Compound  Space group  Theory  Lowest bright exciton energy [eV]
trigonal RbPtO$_{6}$I  P312  HSE06+BSE  2.783